Simulation summary

RbIn2UBr8 (P2/m)
functional: r2SCAN+rVV10
EFG tensor eigenvalue Vzz for Rb: 2.41 ×10²¹ V/m²
magnitude of CQ(Rb): 7.78 MHz
highest pure quadrupole resonance frequency of rubidium: 3.95 MHz
EFG tensor eigenvalue Vzz for In: -4.98 ×10²¹ V/m²
η of the EFG at In: 0.50

Na2Pb3ThS6 (C2/m)
functional: r2SCAN shifted to the HSE06 gap + SOC
refractive index along the b axis at 589 nm: 3.04
index of refraction at 589 nm along a principal axis tilted 3° from a: 3.05
refractive index at 589 nm for light polarized nearly perpendicular to the ab plane: 3.20

SrPdSn (P21/c)
functional: r2SCAN
maximum ρλ over the transport axes: 76.1 ×10⁻¹⁶ Ω m²

Ba4PtTi2O10 (Cmce), at 600 K
functional: r2SCAN
phonon frequency below which 50% of the heat is carried: 53 cm^-1
phonon frequency below which 90% of the heat is carried: 429 cm^-1

ScAu5Zn6 (Immm)
functional: r2SCAN
unscreened free-carrier plasma energy ħω_p: 4.71 eV
minimum Drude plasma frequency over polarization directions: 4.19 eV
energy of the lowest plasmon mode: 11.67 eV
negative of the ratio of the real to the imaginary part of the permittivity at 633 nm: 0.48
solar energy absorption of an opaque layer: 29 %
luminous transmittance T_lum for a 10 nm thin film: 15 %

Pm-3n V3Sn(100) on I-42d CuBS2(101)
functional: r2SCAN+rVV10
minimum interfacial distance: 2.34 Å
interface dipole: -0.31 eV

La5Gd3O12 (P1)
functional: r2SCAN and HSE06
ε∞: 3.74
ionic dielectric constant: 12.7
refr. index: 1.93
birefringence magnitude: 0.003
reflectivity below the band gap: 0.101
optical polarizability: 39.6 Å³ per formula unit

Ce3Sn (Pm-3m)
functional: r2SCAN
imaginary part of the interband dielectric function at 3 eV: 12
imaginary part of the interband dielectric function at 5 eV: 7.7

ordered CdTe0.75Se0.25 (Pmm2), native Te interstitial, in the growth that favours it most
functional: r2SCAN+rVV10 with HSE06 band edges
defect formation energy E^f for a mid-gap Fermi level: 1.50 eV

Cs3Sc3ZrS8 (R-3m)
functional: r2SCAN+rVV10
magnitude of CQ(Sc): 3.47 MHz
highest pure quadrupole resonance frequency of scandium: 0.728 MHz
EFG tensor eigenvalue Vzz for Zr: 1.44 ×10²¹ V/m²
η of the EFG at Zr: 0.00
magnitude of CQ(Zr): 6.13 MHz
highest pure quadrupole resonance frequency of zirconium: 1.84 MHz

TiWGeSi3 (P4mm)
functional: r2SCAN+SOC
enthalpy of formation: -0.23 eV per atom

cuprite Cu2O(111) deposited on hexagonal InGaO3(0001)
functional: r2SCAN+rVV10 with HSE06 band edges
ΔEv (Cu2O relative to InGaO3): 2.79 eV
ΔEc (Cu2O relative to InGaO3): 1.45 eV